Simulation summary

crystal  space group  functional  average volume per atom [A^3/atom]
Cu4 Mo1 O5  P4/nmm  r2SCAN meta-GGA  14